We ran r2SCAN meta-GGA on LaTi3TaN5 (Pmmn, orthorhombic) and found that its conventional cell volume is 226.2 Å³ and its number of atoms in the cell is 20. We ran r2SCAN meta-GGA on Ca4FeO6 (R-3c, rhombohedral) and found that its conventional cell volume (hexagonal axes, 66 atoms) is 814.4 Å³. We ran DFT (PBE) on LiNbSe3 (C2/m, monoclinic) and found that its conventional cell volume is 460.7 Å³ and its number of atoms in the cell is 20. We ran PBE+D3(BJ) on SiO2 (I41/amd, tetragonal) and found that its conventional cell volume is 104.1 Å³ and its number of formula units Z is 4. We ran r2SCAN meta-GGA on CuAlSeTe (I212121, orthorhombic) and found that its conventional cell volume is 391.2 Å³ and its number of atoms in the cell is 16. When NbSiC (P4/nmm) is calculated with mBEEF, the conventional cell volume (6 atoms) is 70.09 Å³. When Nb3Cu (Pm-3n, cubic) is calculated with mBEEF, the conventional cell volume is 130.1 Å³ and the number of atoms in the cell is 8. When low-temperature tetragonal La2NiO4 is calculated with r2SCAN meta-GGA, the conventional cell volume is 379.4 Å³ and the number of atoms in the cell is 28. We ran r2SCAN+U+rVV10 on Na3MnIn3Cl8 (R-3m, rhombohedral) and found that its conventional cell volume (hexagonal axes, 45 atoms) is 1210 Å³ and its volume per atom is 26.89 Å³. When Mg2SnGeAs4 (I-4, tetragonal) is calculated with PET-MAD-S 1.6 (machine-learned potential), the conventional cell volume is 420.4 Å³ and the number of formula units Z is 2. When K3NbO4 (I-42m, tetragonal) is calculated with HSE06 hybrid DFT, the conventional cell volume is 349.3 Å³ and the number of atoms in the cell is 16. When tetragonal SrRuO3 (I4/mcm, tetragonal) is calculated with MACE-MPA-0 (machine-learned potential), the conventional cell volume is 251.0 Å³ and the number of formula units Z is 4.